Within r2SCAN+rVV10, a neutral C vacancy (V_C) in C7H17EuO11 in P-1 (under C-rich conditions, 2i site with fractional coordinates 0.28, 0.61, 0.2) is found to have a defect formation energy without geometry optimisation of 8.14 eV and a net moment change of 0.0 μB.
Within DFT (r2SCAN), a neutral B vacancy (V_B) in YPt2B in P6_222 (μ_B at the B-rich limit) is found to have a defect formation energy without geometry optimisation of 1.75 eV and a net moment change of 0.0 μB.
Within DFT (r2SCAN), a neutral O vacancy (V_O) in Ba5Si8O21 in C2/c (4e site (0, 0.95, 0.25), under O-rich conditions) is found to have a defect formation energy without geometry optimisation of 6.69 eV and a net moment change of 0.0 μB.
Within DFT (r2SCAN), a neutral N vacancy (V_N) in rock-salt scandium nitride in Fm-3m (μ_N at the N-rich limit) is found to have a defect formation energy without geometry optimisation of 4.02 eV.
Within DFT (r2SCAN), a neutral Si vacancy (V_Si) in LaFeSi2 in Cmcm (Wyckoff 4c, x = 0, y = 0.46, z = 0.25, silicon-rich) is found to have a defect formation energy without geometry optimisation of 0.98 eV and a net moment change of 0.2 μB.
A neutral Ba vacancy (V_Ba) in BaSb2F12 (barium hexafluoroantimonate) in P-1 (μ_Ba at the Ba-rich limit) was studied in r2SCAN+rVV10, where its defect formation energy without geometry optimisation equals 16.94 eV.
Within DFT (r2SCAN), a neutral Ge vacancy (V_Ge) in Zr3GeO in Cmcm (μ_Ge at the Ge-rich limit) is found to have a defect formation energy without geometry optimisation of 4.00 eV and a net moment change of 0.0 μB.
A neutral O vacancy (V_O) in sillenite-type Bi12GeO20 (24f site at (0.01, 0.37, 0.25), O-rich conditions) was studied in DFT (r2SCAN), where its defect formation energy without geometry optimisation equals 3.61 eV and its net moment change equals 0.0 μB.
Within DFT (r2SCAN), a neutral W vacancy (V_W) in TiW in Amm2 (Wyck. 2b, frac. coords. 0.5 0 0.74, W-rich environment) is found to have a defect formation energy without geometry optimisation of 3.58 eV and a net moment change of 0.0 μB.
A neutral Ga vacancy in Cu2GaAlO4 in P-3m1 (Ga-rich) was studied in DFT (r2SCAN), where its defect formation energy without geometry optimisation equals 7.65 eV and its net moment change equals 3 μB.
A neutral Ni vacancy (V_Ni) in monoclinic Ni4B3 (8f site at (0.21, 0.43, 0.79), Ni-rich conditions) was studied in DFT (r2SCAN), where its defect formation energy without geometry optimisation equals 1.69 eV and its net moment change equals 0.0 μB.
A neutral Al vacancy (V_Al) in Co6GaAl5 in Cmmm (under Al-rich conditions, 4i site with fractional coordinates 0, 0.17, 0) was studied in DFT (r2SCAN) (remark: ends as Co on Al's site beside a vacancy of Co), where its defect formation energy without geometry optimisation equals 3.50 eV and its net moment change equals 2 μB.
Within r2SCAN+rVV10, a neutral Sb vacancy in RbYbSb in P4/nmm (Sb-rich) is found to have a defect formation energy without geometry optimisation of 4.35 eV and a net moment change of 1 μB.
A neutral Ba vacancy (V_Ba) in Ba2AlSn2 in C2/m (under Ba-rich conditions, 4i site with fractional coordinates 0.09, 0, 0.41) was studied in DFT (r2SCAN), where its defect formation energy without geometry optimisation equals 2.74 eV.
Within DFT (r2SCAN), a neutral Bi vacancy (V_Bi) in BiGaTeO6 in P312 (μ_Bi at the Bi-rich limit) is found to have a defect formation energy without geometry optimisation of 9.06 eV.
Within DFT (r2SCAN), a neutral Si vacancy in Y5Si4 in Pnma (site 8d at 0.14 0.04 0.97, Si-rich) is found to have a defect formation energy without geometry optimisation of 2.68 eV and a net moment change of -2.2 μB.
Within r2SCAN+rVV10, a neutral Te vacancy (V_Te) in CuAlCr4Te8 in F-43m (16e site (0.87, 0.87, 0.87), under Te-rich conditions) is found to have a defect formation energy without geometry optimisation of 2.99 eV and a net moment change of 2 μB.
Within DFT (r2SCAN), a neutral Mg vacancy (V_Mg) in Sr3MgGeN4 in Pnna (μ_Mg at the Mg-rich limit) is found to have a defect formation energy without geometry optimisation of 5.68 eV and a net moment change of 2 μB.
Within DFT (r2SCAN), a neutral Ag vacancy in Ag2SiS3 in P21/c (site 4e at 0.01 0.11 0.39, Ag-rich) is found to have a defect formation energy without geometry optimisation of 1.06 eV and a net moment change of 1 μB.
Within r2SCAN+rVV10, a neutral Rb vacancy in RbLaSiS4 in Pnma (Rb-rich) is found to have a defect formation energy without geometry optimisation of 4.67 eV.
Within DFT (r2SCAN), a neutral Sc vacancy (V_Sc) in Y7ScO12 in C2/c (μ_Sc at the Sc-rich limit) is found to have a defect formation energy without geometry optimisation of 15.80 eV and a net moment change of 1 μB.
Within DFT (r2SCAN), a neutral Se vacancy (V_Se) in La4O4Se2S in Amm2 (μ_Se at the Se-rich limit) is found to have a defect formation energy without geometry optimisation of 1.66 eV and a net moment change of 0.0 μB.
A neutral Ta vacancy (V_Ta) in C15 TaCo2 in Fd-3m (μ_Ta at the Ta-rich limit) was studied in DFT (r2SCAN), where its defect formation energy without geometry optimisation equals 3.00 eV and its net moment change equals -2.6 μB.
A neutral Ho vacancy in Ho2RuB6 in Pbam (site 4g at 0.06 0.13 0, Ho-rich) was studied in DFT (r2SCAN), where its defect formation energy without geometry optimisation equals 4.89 eV and its change in net magnetisation with 4f moments omitted equals 0.0 μB.
Within r2SCAN+rVV10, a neutral Cl vacancy in C2H6ClCuN7 in P21/c (Cl-rich) is found to have a defect formation energy without geometry optimisation of 2.96 eV and a net moment change of 1 μB.
Within r2SCAN+rVV10, a neutral Zn vacancy (V_Zn) in AgZn2AlTe4 in I-42m (μ_Zn at the Zn-rich limit) is found to have a defect formation energy without geometry optimisation of 2.58 eV and a net moment change of 0.0 μB.
Within DFT (r2SCAN), a neutral Ta vacancy (V_Ta) in alpha-strontium metatantalate (μ_Ta at the Ta-rich limit) is found to have a defect formation energy without geometry optimisation of 20.07 eV and a net moment change of 1 μB.
Within DFT (r2SCAN), a neutral Sn vacancy in Ag2ZnSnS4 in I-42m (Sn-rich) is found to have a defect formation energy without geometry optimisation of 5.92 eV.
Within DFT (r2SCAN), a neutral W vacancy (V_W) in Ti3WN4 in Pm-3m (μ_W at the W-rich limit) (remark: Another defect let the crystal relax to a form that is 10 meV per atom lower, so the crystal may be unstable, though in a metal so small a gain may come from the sampling of k-points) is found to have a defect formation energy without geometry optimisation of -1.03 eV and a net moment change of 0.0 μB.
Within DFT (r2SCAN), a neutral Ta vacancy in TaON in C2/m (site 4i at 0.19 0 0.8, Ta-rich) is found to have a defect formation energy without geometry optimisation of 16.36 eV and a net moment change of 1 μB.
Within DFT (r2SCAN), a neutral B vacancy (V_B) in AlB2-type titanium diboride (μ_B at the B-rich limit) is found to have a defect formation energy without geometry optimisation of 3.49 eV and a net moment change of 0.0 μB.
A neutral As vacancy in SrNi5As3 in Cmcm (site 8f at 0 0.38 0.54, As-rich) was studied in DFT (r2SCAN), where its defect formation energy without geometry optimisation equals 3.13 eV and its net moment change equals 0.0 μB.